Formula  Symmetry  Theory  Imaginary part of the interband dielectric function at 0.5 eV  Imaginary part of the interband dielectric function at 0.75 eV  Imaginary part of the interband dielectric function at 1 eV  Imaginary part of the interband dielectric function at 1.25 eV  Imaginary part of the interband dielectric function at 1.5 eV  Imaginary part of the interband dielectric function at 2 eV
Ag$_4$PtMg$_5$  P4/mmm  r²SCAN  64  28  22  13  9.7  11